Simulation summary

molybdenum dioxydifluoride (Fmm2) by r2SCAN+rVV10 → cell volume (20 atoms) 252.0 Å³
EuGeSiZn2 (Cmcm) by PET-OMat-S (machine-learned potential) → unit-cell volume 387.1 Å³, number of formula units Z 4
As2Ga3InN2 (Pm) by DFT (PBEsol) → unit cell volume 139.2 Å³, number of formula units Z 1
NiO3Pr (Pnma) by r2SCAN+U → unit cell volume (20 atoms) 225.0 Å³
CoFe3Ni12 (P4/mmm) by EAM (force field) → cell volume (Z = 1) 176.9 Å³
Rb7Fe2F11 (C2/m) by r2SCAN+U → unit cell volume 1516 Å³, number of atoms in the cell 80
Ag5Sc (P4/mmm) by DFT (r2SCAN) → unit cell volume (Z = 1) 108.8 Å³
Al3GaGe4Se4 (C2/m) by HSE06+D3 → conventional cell volume 1199 Å³, number of formula units Z 4
MgHgZnS3 (P3m1) by DFT (PBEsol) → unit cell volume 134.0 Å³, number of formula units Z 1
AlBaLaO4 (P2_12_12_1) by DFT (r2SCAN) → cell volume (Z = 4) 418.3 Å³
CsAc3F10 (Fm-3m) by DFT (r2SCAN) → volume of the unit cell 2107 Å³, number of formula units Z 8, volume per atom 18.81 Å³
C3GeSi4 (Cm) by DFT (PBE) → unit cell volume (Z = 2) 205.4 Å³, volume per atom 12.84 Å³